DFT results

WC run on ScBiS3 (scandium bismuth sulfide) (P2_1/m, monoclinic) finished: conventional cell volume (Z = 2) = 249.3 Å³
GGA-PBEsol run on LaAuO2 (lanthanum gold oxide) (P2/c, monoclinic) finished: unit cell volume (8 atoms) = 142.1 Å³, volume per atom = 17.76 Å³
PET-OMAD-S (machine-learned potential) run on La4AuZn2Al (C2/m) (remark: doubtful: this method may have relaxed the cell to another structure than the given one) finished: unit-cell volume (48 atoms) = 1219 Å³
GGA-PBE run on Ga4AlP2N3 (Cm, monoclinic) finished: unit-cell volume = 296.0 Å³, number of formula units Z = 2